Computed values

PET-OMat-S (machine-learned potential) predicts that MnFeCo3Ni2Pd (P-1) has a unit cell volume (Z = 1) of 94.31 Å³.